Calculated properties

With r2SCAN+rVV10, we obtain for Ba5In4Te4S7 (space group Imm2) (absolute temperature 600 K) a frequency at 50% cumulative lattice thermal conductivity of 34 cm-1 and a frequency at 90% cumulative lattice thermal conductivity of 92 cm-1.